DFT results

At the Meep, on r²SCAN level, MgNb₂N₃ (space group P6₃/mcm, hexagonal) shows a wire-grid extinction ratio at 248 nm of 51.6 dB and a wire-grid transmittance at 248 nm of 41 %. At the r²SCAN with HSE06 band edges level, Pt vacancy in AgPtO2 (space group P2/m) (site 1d at 0.5 0 0, in equilibrium with the phases into which the crystal would decompose) (remark: further charges may be stable) shows a formation energy with Fermi level at valence band top (charge -2) of 3.25 eV. At the DFT (PBEsol) level, Mg₂Zn₂S₃Se (space group Pm, monoclinic) (under uniaxial strain of +1.6% in the [010] direction, other dimensions fixed) shows a computed band gap of 2.19 eV. According to DFT (PBEsol), ordered Hf₀.₇₅Zr₀.₂₅C (space group Pm3̄m, cubic) has a density of 11.34 g/cm³, an energy above competing phases of 3 meV/atom and a states at Fermi level of 0.14 per eV per atom. At the r2SCAN meta-GGA level, La₂NHTe (space group I4̄m2, tetragonal) shows a field gradient Vzz (La) of -16.7 ×10²¹ V/m², a field gradient's asymmetry (La) of 0.40, a quadrupole coupling size (La) of 83.0 MHz, a highest NQR line (La) of 17.5 MHz, a field gradient Vzz (N) of -0.187 ×10²¹ V/m² and a field gradient's asymmetry (N) of 0.00. At the HSE06 hybrid DFT level, interstitial Ti (Tiᵢ) in amorphous Ti₃₃.₃₃O₆₆.₆₇ (remark: this method failed its lab check; a learned potential made the glass) shows a standard deviation over sites of the transition level above valence band (+4/+3) of 0.33 eV. At the r2SCAN meta-GGA level, Sc₁₂Fe₆In (space group Im3̄, cubic) shows a field gradient Vzz (Sc) of -2.72 ×10²¹ V/m², a field gradient's asymmetry (Sc) of 0.10, a quadrupole coupling size (Sc) of 14.5 MHz, a highest NQR line (Sc) of 3.09 MHz, a field gradient Vzz (Fe) of -5.27 ×10²¹ V/m² and a field gradient's asymmetry (Fe) of 0.37. According to Stillinger-Weber (force field), HgZn2S2Se (space group Imm2) has a volume of 22.4 Å³ per atom.